DFT-LDA gives ScSbTe<sub>3</sub> in C2, no. 5 a volume of the conventional unit cell of 568.1 Å³ and a number of atoms in the cell of 20.
r2SCAN+D3(BJ) predicts that Sn<sub>2</sub>PtS<sub>6</sub> in C2/m, no. 12 has a unit-cell volume of 388.8 Å³ and a number of formula units Z of 2.